First-principles data

- TaNbGe4 (C2/m): DFT-r2SCAN occupation n_4p per Ge atom 2.6, germanium 4p band centre (filled states only, Fermi level at zero) -3.46 eV